Computed values

## Heusler Au2MnAl (110), Au2MnAl termination above Au2MnAl
r2SCAN results
work function Φ: 4.54 eV

## V3Rh7, (100) slab, slab thickness ca. 13 Å, Miller indices {110} referred to the underlying cubic lattice
BEEF-vdW results
work function Φ: 4.42 eV

## Nb3MoO8 (space group Cm), (100) surface, ending in half a plane of O over NbO
r2SCAN results
work function Φ: 4.10 eV

## LaPtAl (11-22) (space group P-6m2)
r2SCAN results
work function Φ: 3.34 eV

## GdIr2 (space group Fd-3m), (100) surface, ending in Gd over 2 Ir
r2SCAN results
work function Φ: 3.13 eV

## EuNi5As3 (021) (space group Cmcm), Ni termination above Eu
r2SCAN results
work function Φ: 3.73 eV

## Sr4In2Ga, (10-11) film, about 14 Å thick (on the ordered crystal's own axes), with La for the outermost Sr
optB88-vdW results
work function Φ: 2.41 eV

## full-Heusler Co2CrAl (111), a half layer of Co termination above Cr
r2SCAN results
work function Φ: 4.08 eV

## Ta2CS2, V_S (q = 0) defect in a sheet, supercell of 35 atoms
r2SCAN results
remark: doubtful
work function Φ: 5.46 eV

## Ti6RuFe, (100) slab, film thickness ca. 11 Å, Miller indices {110} in the underlying tetragonal lattice, Mn substitution at the outermost Fe positions
r2SCAN results
work function Φ: 4.29 eV

## MgRh3Al2 (space group P4/mmm), (001) surface, ending in Mg over Rh
r2SCAN results
work function Φ: 2.56 eV

## Ti2Al3 (space group I4/mmm), (100) surface, 8.3 Å film
HSE06 results
work function Φ: 3.68 eV

## Hf2NbIn (001) (space group Cmcm)
r2SCAN+rVV10 results
work function Φ: 4.37 eV

## Cu4Ge (space group I4/m), (121) surface, ending in Cu4Ge over Cu4Ge
r2SCAN results
work function Φ: 4.85 eV

## Hf3Ge (201) (space group P42/n)
r2SCAN results
work function Φ: 3.65 eV

## TiNbMo2N4 (11-20) (space group P-6m2), d_slab = 4.3 Å
PBEsol results
work function Φ: 3.78 eV